First-principles data

Compound  Symmetry  Case  Method  Formation energy E_f of the defect with charge -3 for a Fermi level at the top of the valence band [eV]
Ca₃Al₂P₄  C2/c  vacant phosphorus site (Vac_{P}), 8f site at (0.16, 0.09, 0.94), most favorable growth conditions for the defect  r2SCAN with HSE06 band edges  7.81